crystal  theory  calculated Eg(ZrNBr) [eV]  calculated Eg(ZrNI) [eV]
ZrNI/ZrNBr vdW heterojunction  HSE06 with r2SCAN's spin-orbit shift  2.58  1.17